DFT results

Calculations on VRuRhGa (F-43m) with r2SCAN yield an energy above hull of 49 meV/atom, a cohesive energy of 5.35 eV/atom, a states at Fermi level of 0.93 per eV per atom, an unenhanced Sommerfeld coefficient of 8.76 mJ/(mol K²) and a density of 10.01 g/cm³.
With r2SCAN, we obtain for ScMnPt6 (P4/mmm) an energy above hull of 7 meV/atom, a cohesive energy of 5.98 eV/atom, a states at Fermi level of 0.80 per eV per atom, an unenhanced Sommerfeld coefficient of 15.12 mJ/(mol K²), a density of 17.17 g/cm³ and a formation energy with spin-orbit coupling of -0.782 eV/atom.
Calculations on La3Cu2Si3 (Cmcm) with r2SCAN yield an energy above hull of 47 meV/atom, a cohesive energy of 4.86 eV/atom, a states at Fermi level of 0.78 per eV per atom, an unenhanced Sommerfeld coefficient of 14.72 mJ/(mol K²) and a density of 5.78 g/cm³.
Calculations on Li4U3TiS8 (R-3m) with r2SCAN yield an energy above hull of 51 meV/atom, a cohesive energy of 4.88 eV/atom, a states at Fermi level of 0.41 per eV per atom, an unenhanced Sommerfeld coefficient of 15.4 mJ/(mol K²), a density of 5.42 g/cm³ and a formation energy with spin-orbit coupling of -1.688 eV/atom.
Calculations on Y3Pt2Sn4 (C2/m) with r2SCAN yield an energy above hull of 153 meV/atom, a cohesive energy of 4.93 eV/atom, a states at Fermi level of 0.42 per eV per atom, an unenhanced Sommerfeld coefficient of 8.91 mJ/(mol K²), a density of 8.52 g/cm³ and a formation energy with spin-orbit coupling of -0.837 eV/atom.
With r2SCAN, we obtain for La2Pd3AlSn4 (P-4m2) an energy above hull of 71 meV/atom, a cohesive energy of 4.47 eV/atom, a states at Fermi level of 0.36 per eV per atom, an unenhanced Sommerfeld coefficient of 8.5 mJ/(mol K²), a density of 7.97 g/cm³ and a formation energy with spin-orbit coupling of -0.792 eV/atom.
Calculations on VW2Ru5B2 (P4/mbm) with r2SCAN yield an energy above hull of 41 meV/atom, a cohesive energy of 6.71 eV/atom, a states at Fermi level of 0.38 per eV per atom, an unenhanced Sommerfeld coefficient of 8.9 mJ/(mol K²), a density of 12.65 g/cm³ and a formation energy with spin-orbit coupling of -0.260 eV/atom.
Calculations on FeNiSi (Pnma) with r2SCAN yield an energy above hull of 32 meV/atom, a cohesive energy of 5.02 eV/atom, a states at Fermi level of 0.33 per eV per atom, an unenhanced Sommerfeld coefficient of 2.37 mJ/(mol K²) and a density of 6.93 g/cm³.
With r2SCAN, we obtain for Ni5Pt (C2/m) an energy above hull of 8 meV/atom, a cohesive energy of 4.88 eV/atom, a states at Fermi level of 0.89 per eV per atom, an unenhanced Sommerfeld coefficient of 12.66 mJ/(mol K²), a density of 11.75 g/cm³ and a formation energy with spin-orbit coupling of -0.051 eV/atom.
Calculations on CoPd4Pt5 (P4/mmm) with r2SCAN yield an energy above hull of 10 meV/atom, a cohesive energy of 5.02 eV/atom, a states at Fermi level of 1.32 per eV per atom, an unenhanced Sommerfeld coefficient of 31.1 mJ/(mol K²), a density of 16.45 g/cm³ and a formation energy with spin-orbit coupling of -0.070 eV/atom.
Calculations on Hf2CoCuGe2 (P3m1) with r2SCAN yield an energy above hull of 13 meV/atom, a cohesive energy of 5.43 eV/atom, a states at Fermi level of 0.11 per eV per atom, an unenhanced Sommerfeld coefficient of 1.62 mJ/(mol K²), a density of 11.05 g/cm³ and a formation energy with spin-orbit coupling of -0.576 eV/atom.
Calculations on CaLa3Co8P8 (P4/mmm) with r2SCAN yield an energy above hull of 0.0 meV/atom, a cohesive energy of 4.91 eV/atom, a states at Fermi level of 0.53 per eV per atom, an unenhanced Sommerfeld coefficient of 24.8 mJ/(mol K²) and a density of 6.31 g/cm³.
With r2SCAN, we obtain for LaMg4Rh2 (P4_2/mnm) an energy above hull of 16 meV/atom, a cohesive energy of 3.54 eV/atom, a states at Fermi level of 0.36 per eV per atom, an unenhanced Sommerfeld coefficient of 5.95 mJ/(mol K²) and a density of 5.11 g/cm³.
Calculations on MoPt8 (I4/mmm) with r2SCAN yield an energy above hull of 0.0 meV/atom, a cohesive energy of 5.87 eV/atom, a states at Fermi level of 0.98 per eV per atom, an unenhanced Sommerfeld coefficient of 20.79 mJ/(mol K²), a density of 20.04 g/cm³ and a formation energy with spin-orbit coupling of -0.181 eV/atom.
With r2SCAN, we obtain for ZrTiIr2 (Cmcm) an energy above hull of 0.0 meV/atom, a cohesive energy of 7.15 eV/atom, a states at Fermi level of 0.39 per eV per atom, an unenhanced Sommerfeld coefficient of 3.68 mJ/(mol K²), a density of 13.04 g/cm³ and a formation energy with spin-orbit coupling of -0.992 eV/atom.
With r2SCAN, we obtain for Ag5Mg3F12 (P-62m) an energy above hull of 33 meV/atom, a cohesive energy of 3.87 eV/atom, a states at Fermi level of 0.42 per eV per atom, an unenhanced Sommerfeld coefficient of 19.8 mJ/(mol K²) and a density of 5.46 g/cm³.